First-principles data

compound & symmetry & case & theory & smaller of the magnetic-ion shares of the valence and conduction band edge states in DMFT, taken as 0 when no gap exists or a wide band sets it [%] & electronic heat capacity coefficient by DMFT [mJ/(mol K²)] \\
\hline
AlCr4LiC2 & Pmma & double counting: fixed, bands: pbesol, kelvin: 600 & PBEsol+DMFT at 600 K with a fixed double counting & 0.00 & 33.6 \\